Simulation summary

We ran r²SCAN on CaPbTe$_{2}$ (P4/mmm) and found that its conventional cell volume is 135.5 Å³, its number of formula units Z is 1 and its volume per atom is 33.87 Å³.
We ran PBEsol on gamma-Bi$_{2}$MoO$_{6}$ and found that its conventional cell volume (36 atoms) is 491.8 Å³.